Formula; Case; Functional; Remark; Formation energy of the +1 charge state [eV]; Formation energy of the 0 charge state [eV]; Formation energy of the -1 charge state [eV]
melt-quenched amorphous O-Nb (28.6 at.% Nb, balance O); point defect N_O, site-averaged, EF − E_VBM = 0, reservoirs: N2 molecules and O2 molecules; r2SCAN; "the same calculation in HSE06 failed its lab check; a learned potential made the glass"; 3.00; 5.05; 6.07